Simulation summary

compound; symmetry; functional; r2SCAN molecular adsorption energy of H2 [eV]
CuInMg2Se4(102) surface; I-42m; r2SCAN; -0.12